We ran AM05 on Ni3In (space group P63/mmc) (+4.5% biaxial strain in the (11-20) plane) and found that its mean density of states in a window of roughly ±0.2 eV centred on EF is 1.268 states/eV per atom, its spin polarisation in the vicinity of the Fermi level is -35.05 % and its highest spin moment of any atom is 0.183 μ_B.

When monoclinic hafnium(IV) iodide (space group #15) is calculated with r2SCAN+rVV10, the electron effective mass for density of states calculations is 2.1 m_0, the effective density of states in the conduction band at 300 K is 7.9e+19 cm⁻³, the gap to the next-higher conduction band is 0.00 eV, the mh is 2.1 m_0, the mh* (DOS) is 4.0 m_0 and the effective density of states in the valence band at 300 K is 2e+20 cm⁻³.

We ran r2SCAN+U on dugganite-type Pb3Mn3(TeO6)(PO4)2 and found that its Pb 6s orbital occupancy per atom is 1.9, its lead 6s band centre (filled states only, valence band top at zero) is -6.13 eV, its Pb 6p orbital occupancy per atom is 0.9, its lead 6p band centre (filled states only, valence band top at zero) is -3.86 eV, its Mn 3d orbital occupancy per atom is 5.2 and its manganese 3d band centre (filled states only, valence band top at zero) is -2.21 eV.

When trigonal magnesium cadmium oxide Mg2CdO3 (10-12) (space group #164) is calculated with the study of adsorption in HSE06+D4 (starting from r2SCAN's structures) (remark: at this coverage), the adsorption energy ΔE_H calculated with HSE06+D4 is 0.34 eV.